Ir3Bi2S2 [C2/m] / r2SCAN / zz component of the S electric-field-gradient tensor in its principal axis system 3.94 ×10²¹ V/m² / η_Q(S) 0.96 / unsigned quadrupole coupling constant (QCC) of S 6.60 MHz / S NQR frequency ν_NQR (highest line) 3.78 MHz
HgNdRbTe3 [Cmcm] / r2SCAN+rVV10 shifted to the HSE06 gap / index of refraction for a-polarized light (589 nm) 3.38 / index of refraction along b at a wavelength of 589 nm 2.99 / index of refraction along c at a wavelength of 589 nm 3.35
Ni4AlSi2 [P21/m] / r2SCAN / real permittivity ε′ at 633 nm -2.1 / absorptive part ε_2 of the complex permittivity for 633 nm light 14
cubic dimagnesium germanide / revPBE+D3 / electronic dielectric constant 15.0; vs observed: electronic permittivity 13.9
ZnPb4S4Se [R3m] / HSE06 / volume per atom 25.3 Å³/atom
cesium strontium trifluoride [Pm-3m] / r2SCAN / zz component of the Cs electric-field-gradient tensor in its principal axis system 0.00 ×10²¹ V/m² / zz component of the Sr electric-field-gradient tensor in its principal axis system 0.00 ×10²¹ V/m² / zz component of the F electric-field-gradient tensor in its principal axis system -0.71 ×10²¹ V/m² / η_Q(F) 0.00
PdSi on CdSe(10-10) / r2SCAN with HSE06 band edges (remark: this method failed a lab check: a barrier's change between two contacts on one III–V crystal; this method failed a lab check: a barrier's change between two nitrides or other such compounds on Si or Ge) / n-type barrier height 0.07 eV / p-type barrier height 1.35 eV
VBa2Cl6 [P2_1/c] / r2SCAN+U+rVV10 / net spin moment 0.00 μ_B/atom